DFT results

crystal; space group; measured; theory; result
rocksalt lead telluride (PbTe); -; standard entropy 27.6 cal/(mol K) (single crystal, 298 K); self-consistent phonons (a learned potential corrected by r²SCAN+rVV10, on DFT's structure as the potential relaxed it when warm); "lowest temperature of dynamical stability from SCPH with an r2SCAN-corrected MLIP 0.0 K; static-limit frequency of the lowest-lying mode that doubles the unit cell, from SCPH at room temperature with a machine-learned potential corrected to the r2SCAN level 26 cm-1; static frequency of the lowest optical mode at the zone's centre at 300 K by SCPH as relaxed by a learned potential corrected to r2SCAN+rVV10 (negative if imaginary) 41 cm⁻¹; static frequency of the softest zone-centre optic mode, when that mode is polar, from SCPH at room temperature using an r²SCAN-corrected interatomic potential 41 cm-1; static ω_min in the supercell (SCPH, r2SCAN-corrected ML potential, T = 300 K) 20 cm-1; lattice vibrational entropy at room temperature (SCPH, ML force field corrected to r2SCAN) 108.8 J/(mol K)"
stannite-type copper zinc germanium sulfide (Cu2ZnGeS4); -; -; self-consistent phonons (a learned potential corrected by r²SCAN, on DFT's structure as the potential relaxed it when warm); "lowest temperature of dynamical stability from SCPH with an r2SCAN-corrected MLIP 0.0 K; static-limit frequency of the lowest-lying mode that doubles the unit cell, from SCPH at room temperature with a machine-learned potential corrected to the r2SCAN level 60 cm-1; static frequency of the lowest-lying zone-centre optic mode at room temperature by SCPH with an interatomic potential corrected to the r2SCAN level 79 cm-1; static frequency of the softest zone-centre optic mode, when that mode is polar, from SCPH at room temperature using an r²SCAN-corrected interatomic potential 79 cm-1; static ω_min in the supercell (SCPH, r2SCAN-corrected ML potential, T = 300 K) 45 cm-1; lattice vibrational entropy at room temperature (SCPH, ML force field corrected to r2SCAN) 239.2 J/(mol K)"
Ca3AsN; Pnma; -; self-consistent phonons (a learned potential corrected by r²SCAN, on DFT's structure as the potential relaxed it when warm); "lowest temperature of dynamical stability from SCPH with an r2SCAN-corrected MLIP 0.0 K; static-limit frequency of the lowest-lying mode that doubles the unit cell, from SCPH at room temperature with a machine-learned potential corrected to the r2SCAN level 27 cm-1; static frequency of the lowest-lying zone-centre optic mode at room temperature by SCPH with an interatomic potential corrected to the r2SCAN level 24 cm-1; static ω_min in the supercell (SCPH, r2SCAN-corrected ML potential, T = 300 K) 24 cm-1; lattice vibrational entropy at room temperature (SCPH, ML force field corrected to r2SCAN) 149.0 J/(mol K); vibrational contribution to the free energy at room temperature by SCPH with an interatomic potential corrected to the r2SCAN level -6.6 meV/atom"
cubic perovskite CsHgF3; -; -; self-consistent phonons (a learned potential corrected by r²SCAN, on DFT's structure as the potential relaxed it when warm); "lowest temperature of dynamical stability from SCPH with an r2SCAN-corrected MLIP 0.0 K; static-limit frequency of the lowest-lying mode that doubles the unit cell, from SCPH at room temperature with a machine-learned potential corrected to the r2SCAN level 44 cm-1; static frequency of the lowest-lying zone-centre optic mode at room temperature by SCPH with an interatomic potential corrected to the r2SCAN level 65 cm-1; static frequency of the softest zone-centre optic mode, when that mode is polar, from SCPH at room temperature using an r²SCAN-corrected interatomic potential 65 cm-1; static ω_min in the supercell (SCPH, r2SCAN-corrected ML potential, T = 300 K) 26 cm-1; lattice vibrational entropy at room temperature (SCPH, ML force field corrected to r2SCAN) 199.0 J/(mol K)"